| formula | symmetry | functional | result |
|---|---|---|---|
| Tl₈BaSnTe₆ | #87 | r2SCAN+rVV10 | conventional cell volume (32 atoms) 1072 Å³ |
| Y₆Ir₂Te₃Se | #12 | r2SCAN+rVV10 | unit-cell volume 640.3 Å³; number of atoms in the cell 24 |
| LaY₂In₃ | #123 | HSE06 | cell volume V 167.3 Å³; number of atoms in the cell 6 |
| Li₄Cu₃ | #139 | PBEsol | unit cell volume (Z = 2) 191.0 Å³ |
| CdIn₂TiO₆ | #146 | r²SCAN | volume of the unit cell (hexagonal axes, 30 atoms) 369.0 Å³ |
| Na2CuBi3ZrS8 | C2/m | PET-OMat-S (machine-learned potential) | conventional cell volume 722.4 Å³; number of atoms in the cell 30 |
| Ir₂Pt₃ | #166 | TM | unit cell volume (hexagonal axes, Z = 3) 219.9 Å³ |
| Fr2GeCl4 | I4/mmm | HSE06 | cell volume 503.6 Å³; number of formula units Z 2 |
| Mg₃CdO₄ | #8 | MACE-MPA-0 (machine-learned potential) | cell volume V 401.2 Å³; number of atoms in the cell 32 |
| SnSi₃C₄ | #38 | GFN1-xTB (tight binding) | volume of the conventional unit cell 186.9 Å³; number of atoms in the cell 16 |
| SmZn₂Ga₂ | #139 | r²SCAN | unit cell volume (Z = 2) 183.4 Å³ |
| Hf₂NiSi₂ | #71 | PBEsol | cell volume V 152.2 Å³; number of atoms in the cell 10; volume per atom 15.22 Å³ |
| CaY₂Te₂Se₂ | #10 | r2SCAN+rVV10 | cell volume V 218.5 Å³; number of atoms in the cell 7 |
| YLuCl₆ | #225 | PBEsol | cell volume V 1101 Å³; number of atoms in the cell 32 |
| Ru₂GaP | #123 | vdW-DF2 | unit-cell volume 57.47 Å³; number of formula units Z 1 |
| Nb₃P | #121 | r²SCAN | unit cell volume (32 atoms) 527.5 Å³ |